First-principles data

Si: silicon with 3 Si removed, in charge state −1, structure ea89dd / PBEsol / energy relative to the starting structure -0.99 eV